Calculated properties

| Compound | Space group | System | Functional | Remark | Result |
|---|---|---|---|---|---|
| ilmenite NiTiO₃ | #148 | - | PBEsol+U | - | highest longitudinal-optic (LO) polar mode frequency 760 cm^-1 |
| YPdIn2 | I4mm | - | r2SCAN meta-GGA | - | average QTAIM atomic volume of Y 16.4 Å3; average QTAIM atomic volume of Pd 23.2 Å3; average QTAIM atomic volume of In 23.7 Å3 |
| Sc4MnAg3 | P4/mmm | - | r2SCAN meta-GGA | - | number of 3d electrons per scandium atom in filled states 1.9; occupied Sc 3d band centre relative to E_F -1.61 eV; number of 3d electrons per manganese atom in filled states 5.5; occupied Mn 3d band centre relative to E_F -3.11 eV; number of 4d electrons per silver atom in filled states 9.7; occupied Ag 4d band centre relative to E_F -5.34 eV |
| Al1 As2 In3 Sb2 | #115 | lattice fixed to that of In₃AlP₂Sb₂ | HSE06 hybrid DFT | - | calculated energy band gap 0.87 eV |
| C2 Cr3 Mo1 | #42 | - | SevenNet-l3i5 (machine-learned potential) | - | bulk modulus 288 GPa |
| Ba3 O6 Rh1 Y1 | #167 | holes in the valence band | HSE06 with spin–orbit coupling | The holes are so heavy that they may hop rather than move in bands, which the calculation assumes | peak relaxation-time-normalized power factor at 300 K 7.5 ×10¹⁰ W/(m K² s); peak relaxation-time-normalized power factor at 600 K 9.1 ×10¹⁰ W/(m K² s); peak relaxation-time-normalized power factor at 900 K 10 ×10¹⁰ W/(m K² s) |
| As1 Ga4 Sb3 | #8 | neutral vacancy on the gallium sublattice (VGa) (site 1 of 6), relative to the pure elements, supercell of 32 atoms | PET-OMAD-S (machine-learned potential) | - | energy of formation 2.01 eV |
| As1 Cu3 P1 | #164 | - | r²SCAN+rVV10 | - | formation energy from the elements -0.06 eV/atom |